DFT results

crystal; space group; functional; remark; result
orthorhombic ordered Mg0.25Cd0.75O; Cmmm; r2SCAN; -; volume of the conventional unit cell (16 atoms) 195.2 Å³
tetragonal TaW4; I4/mmm; rev-vdW-DF2; -; volume of the conventional unit cell (Z = 2) 162.4 Å³
cubic Ti4Pt4Sn3Si; P-43m; PBEsol; -; "volume of the conventional unit cell 224.3 Å³; number of formula units Z 1"
tetragonal Y2ZrAs3; I4/mmm; PBEsol; -; volume of the conventional unit cell (Z = 2) 266.1 Å³
PtSe; P42/mmc; PBEsol; -; volume of the conventional unit cell (Z = 2) 85.19 Å³
Sb2Te3; P4/m; r²SCAN+D4; -; "volume of the conventional unit cell (10 atoms) 316.0 Å³; volume per atom 31.60 Å³"
skippenite (Bi2Se2Te); -; LDA; -; "volume of the conventional unit cell (hexagonal axes, 15 atoms) 435.7 Å³; volume per atom 29.05 Å³"
triclinic ReTe2; P-1; r²SCAN+D3(BJ); -; volume of the conventional unit cell (Z = 4) 309.5 Å³
Zn3In2S6; P3m1; rev-vdW-DF2; -; volume of the conventional unit cell (Z = 1) 239.0 Å³
SrCa2Cu9; C2/m; r²SCAN+D3(BJ); -; "volume of the conventional unit cell 381.3 Å³; number of atoms in the cell 24"
rhombohedral Y3Ir2; R-3c; r2SCAN; -; "volume of the conventional unit cell (hexagonal axes, 30 atoms) 775.5 Å³; volume per atom 25.85 Å³"
rhombohedral Pb7STe6; R-3m; MACE-MPA-0 (machine-learned potential); -; "volume of the conventional unit cell (hexagonal axes) 1436 Å³; number of formula units Z 3"
orthorhombic ordered Ga0.75Al0.25P0.25As0.75; Pmm2; GFN1-xTB (tight binding); -; "volume of the conventional unit cell 184.8 Å³; number of atoms in the cell 8"
orthorhombic K2CdTe2; Ibam; r2SCAN; -; "volume of the conventional unit cell 770.8 Å³; number of atoms in the cell 20"
tetragonal Na2HgF4; I41/amd; r²SCAN+rVV10; -; volume of the conventional unit cell (Z = 4) 368.2 Å³
tetragonal Cs2CuAuC4; P4/mmm; LDA; -; "volume of the conventional unit cell 206.8 Å³; number of atoms in the cell 8"
triclinic LiZnPTe3Se; P1; rev-vdW-DF2; doubtful: the cells may differ in a second way, such as a distortion that only some of them made, so their differences needn't come from the stated change; "volume of the conventional unit cell (7 atoms) 207.7 Å³; volume per atom 29.67 Å³"
rhombohedral WGa31Sb8As24; R3m; r²SCAN+rVV10; -; volume of the conventional unit cell (hexagonal axes, Z = 3) 4606 Å³
rhombohedral LuYAl2O6; R32; MACE-MPA-0 (machine-learned potential); -; "volume of the conventional unit cell (hexagonal axes, Z = 3) 305.5 Å³; volume per atom 10.18 Å³"
monoclinic Ba6BiSe2Br3; C2/m; r²SCAN+rVV10; -; volume of the conventional unit cell (Z = 2) 902.4 Å³
Tl3Cu2PdBr8; P-3m1; r²SCAN+U+rVV10; -; "volume of the conventional unit cell 409.2 Å³; number of atoms in the cell 14"
LuY; P-6m2; LDA; -; "volume of the conventional unit cell 56.38 Å³; number of formula units Z 1; volume per atom 28.19 Å³"
HgBr2; P42/nmc; LDA; -; "volume of the conventional unit cell 182.3 Å³; number of formula units Z 2"
orthorhombic AgCu2Al2In2; Amm2; HSE06; -; "volume of the conventional unit cell 494.2 Å³; number of formula units Z 4; volume per atom 17.65 Å³"
orthorhombic K2Mg3SiP4; Ibam; r2SCAN; -; "volume of the conventional unit cell 972.4 Å³; number of formula units Z 4; volume per atom 24.31 Å³"
tetragonal Al5P4As; I-4; PBE; -; "volume of the conventional unit cell 428.4 Å³; number of formula units Z 2"
CsPdBr3; C2/m; r2SCAN; -; "volume of the conventional unit cell 750.6 Å³; number of atoms in the cell 20"
tetragonal BaPbTi2O6; I4mm; r2SCAN; -; volume of the conventional unit cell (Z = 2) 259.5 Å³
monoclinic FrTlIBr; P2/m; optB86b-vdW; -; volume of the conventional unit cell (Z = 2) 372.6 Å³
monoclinic RbBa2Br5; P21/c; HSEsol; -; "volume of the conventional unit cell 1139 Å³; number of formula units Z 4; volume per atom 35.59 Å³"
monoclinic ZrCrNi4Te6; Pm; r²SCAN+rVV10; doubtful; "volume of the conventional unit cell 278.2 Å³; number of atoms in the cell 12; volume per atom 23.19 Å³"
trigonal PbMg2S3; P3m1; HSE06; -; "volume of the conventional unit cell 157.6 Å³; number of formula units Z 1; volume per atom 26.26 Å³"